Computed values

lithium bismuth oxide Li₅BiO₅ (C2/m) by r²SCAN => magnetic moment 0.00 μB per formula unit
CrH₃O₆Te (R3) by r²SCAN => total spin moment per formula unit 3.00 μB
Al₃Ge₂LiNa₆O₁₂ (P1) by r²SCAN => magnetic moment 0.00 μB per formula unit
ZnMoO4 (P2/c) by r²SCAN+U => total spin moment 0.00 μB per formula unit